Computed values

PtSn3O5 [P21/c] by r2SCAN+rVV10 => unit cell volume (Z = 8) 956.2 Å³, volume per atom 13.28 Å³
Gd3Ga5O12 [Ia-3d] by revPBE => cell volume 1998 Å³, number of formula units Z 8